DFT results

derived from diffusion Monte Carlo on cohesion (with LDA's fixed nodes) and from the RPA on formation and cohesion (on r²SCAN's orbitals) gives zinc-blende BP (F-43m) a RPA underestimation of the cohesive energy of 0.19 eV atom⁻¹.